DFT results

## Sr2Pd3Si2 (space group C2/m, monoclinic)
r2SCAN results
resistivity–mean free path product along the worst axis: 296 ×10⁻¹⁶ Ω m²

## Mg2Zn2Al3 (space group C2/m, monoclinic)
r2SCAN results
resistivity–mean free path product along the worst axis: 14.9 ×10⁻¹⁶ Ω m²

## Mg2PdZnGa (space group P21/m)
r2SCAN results
resistivity–mean free path product along the worst axis: 23.1 ×10⁻¹⁶ Ω m²

## Ca2Zn2In (space group Immm, orthorhombic)
r2SCAN results
resistivity–mean free path product along the worst axis: 17.5 ×10⁻¹⁶ Ω m²

## Y6Ag5Sn (space group Immm, orthorhombic)
r2SCAN results
resistivity–mean free path product along the worst axis: 29.2 ×10⁻¹⁶ Ω m²

## SrRhPdAl5 (space group Imm2)
r2SCAN results
resistivity–mean free path product along the worst axis: 19.8 ×10⁻¹⁶ Ω m²

## La4CuAl3 (space group P4/mmm, tetragonal)
r2SCAN results
resistivity–mean free path product along the worst axis: 23.2 ×10⁻¹⁶ Ω m²

## La4RuAg (space group C2/c, monoclinic)
r2SCAN results
resistivity–mean free path product along the worst axis: 32.9 ×10⁻¹⁶ Ω m²

## Fe5Ga2Al (space group I4/mmm)
r2SCAN results
resistivity–mean free path product along the worst axis: 14.1 ×10⁻¹⁶ Ω m²
transport spin polarisation: 83 %

## CaMgZn (space group P4/nmm, tetragonal)
r2SCAN results
resistivity–mean free path product along the worst axis: 27.7 ×10⁻¹⁶ Ω m²

## Pd5Ag4Au (space group P4/mmm, tetragonal)
r2SCAN results
resistivity–mean free path product along the worst axis: 14.2 ×10⁻¹⁶ Ω m²

## Mg4NiCu (space group P4/mcc, tetragonal)
r2SCAN results
resistivity–mean free path product along the worst axis: 15.0 ×10⁻¹⁶ Ω m²